Calculated properties

## tetragonal La4ScMg5 (space group P4/mmm, no. 123)
r²SCAN results
E_f: -0.09 eV/atom